Simulation summary

KNaS in Pnma
functional: r2SCAN
calculated smallest valence-to-conduction band separation at the same k-point: 3.22 eV